DFT results

| formula | symmetry | method | abs. cross section per particle volume (small sphere in water, 400–700 nm) [μm²/μm³] | abs. cross section per particle volume (small sphere in water, 700–1350 nm) [μm²/μm³] |
|---|---|---|---|---|
| Y2Zr3Ni2 | C2/m | DFT (r2SCAN) | 16 | 5.1 |
| TbCu2Ge2 | I4/mmm | DFT (r2SCAN) | 16 | 5.6 |
| SrCu2AlSi | Imm2 | DFT (r2SCAN) | 17 | 7.1 |
| BaNb2As2 | I4/mmm | DFT (r2SCAN) | 13 | 7.4 |
| Hf5TaSi4 | P4/m | DFT (r2SCAN) | 14 | 5.8 |
| Zr2Cu2Au | P4/mbm | DFT (r2SCAN) | 14 | 6.6 |
| Ni3SiB | C2/m | DFT (r2SCAN) | 16 | 4.3 |
| AgGa2Sn2 | P4/mbm | DFT (r2SCAN) | 5.8 | 1.6 |
| MgGa3Al | Cmce | DFT (r2SCAN) | 4.8 | 1.5 |
| LaNiAgSn2 | P4/nmm | DFT (r2SCAN) | 18 | 7.7 |
| CeRh2B2C | I4/mmm | DFT (r2SCAN) | 15 | 4.4 |
| MoAuAl2 | P4/mmm | DFT (r2SCAN) | 13 | 6.0 |
| Mn3GeC | Pm-3m | DFT (r2SCAN) | 15 | 4.9 |
| Zr2Rh4Pt2B | I4/mmm | DFT (r2SCAN) | 7.6 | 3.0 |
| Cu5Ga2Al | I4/mmm | DFT (r2SCAN) | 14 | 3.4 |
| YMgAuZn | F-43m | DFT (r2SCAN) | 21 | 5.7 |